First-principles data

* cubic perovskite PbCsCl3: r²SCAN unit cell volume (Z = 1) 182.6 Å³
* PdNi2O4 (Cmmm): HSE06 unit cell volume (Z = 2) 149.0 Å³